Computed values

GaAlSb₂ (P3m1, No. 156) by r²SCAN => unit cell volume (4 atoms) 116.4 Å³
SrRhP (P6̄m2, No. 187) by MACE-MPA-0 (machine-learned potential) => unit cell volume (3 atoms) 65.06 Å³
CsCuAu₄ (Cmmm, No. 65) by r²SCAN => unit cell volume (12 atoms) 266.0 Å³
PtWO₄ (Cmmm, No. 65) by r2SCAN+U => unit cell volume 176.8 Å³, number of formula units Z 2